DFT results

Within HSE, Ca on Zr's site next to Ga on Zr's site in monoclinic ZrO2 [P21/c] (remark: a level of Ca_Zr–Ga_Zr may be missing) is found to have an E_b for Ca(Zr)^-2 + Ga(Zr)^-1 ⇌ (Ca(Zr)–Ga(Zr))^-3 (> 0 is attractive) of -0.06 eV. Within r²SCAN, interstitial N next to interstitial N in monoclinic HfO2 [P21/c] (remark: the host may rearrange around N_i–N_i(-4); N_i–N_i(-4) may not be converged; N_i(-3) can rearrange into a lower defect; the host may rearrange around N_i(-3); N_i can rearrange into a lower defect) is found to have an E_b for N(i)^-3 + N(i)^-1 ⇌ (N(i)–N(i))^-4 (> 0 is attractive) of 1.08 eV.